Calculated properties

LuAuOS (Cmme) / MACE-MPA-0+D3(BJ) (machine-learned potential) / lowest optical phonon at the zone centre (negative if imaginary) 31.96 cm⁻¹
tetragonal Ca2AsCl (No. 123) / PET-MAD-S 1.6 (machine-learned potential) / lowest optical phonon at the zone centre (negative if imaginary) 89.97 cm⁻¹
tetragonal CoPtSi4 (No. 123) / PBEsol / lowest optical phonon at the zone centre (negative if imaginary) 133.6 cm⁻¹ / resistivity from phonons at 300 K (in the basal plane) 12.64 μΩ cm / resistivity from phonons at 300 K (along c) 17.97 μΩ cm / electron-phonon coupling constant λ 0.333 / electrons' mean free path at 300 K 12.74 nm
monoclinic ordered In0.5Ga0.5SeI (No. 8) / PET-OMat-S+D3(BJ) (machine-learned potential) / lowest optical phonon at the zone centre (negative if imaginary) 24.64 cm⁻¹
monoclinic AgP2 (No. 14), +2% biaxial strain in the (100) plane / r2SCAN / lowest optical phonon at the zone centre (negative if imaginary) 52.42 cm⁻¹
La2Au3Cu (Pmm2) / MACE-MPA-0 (machine-learned potential) / lowest optical phonon at the zone centre (negative if imaginary) 38.03 cm⁻¹
trigonal NaRhS2 (No. 164) / PBEsol / lowest optical phonon at the zone centre (negative if imaginary) 123.6 cm⁻¹
trigonal In2SnSTe2 (No. 156) / PBEsol / lowest optical phonon at the zone centre (negative if imaginary) 51.17 cm⁻¹
orthorhombic MnPSe (No. 31) / PBEsol / lowest optical phonon at the zone centre (negative if imaginary) 158.1 cm⁻¹
Ca2SnO4 (Pbam), -3% biaxial strain in the (001) plane / r2SCAN / lowest optical phonon at the zone centre (negative if imaginary) 113.4 cm⁻¹
C14H14N4O6 (P-1), at 6 GPa / rVV10 / lowest optical phonon at the zone centre (negative if imaginary) 50.90 cm⁻¹
tetragonal CdYSn2 (No. 123) / HSE06 / lowest optical phonon at the zone centre (negative if imaginary) 79.58 cm⁻¹